Calculated properties

PbSrSTe (R3m) was studied in r2SCAN+rVV10, where its volume equals 31.1 Å³/atom.
Within mBEEF, Ti3Cu2 (I4/mmm) is found to have a calculated band gap of 0.00 eV.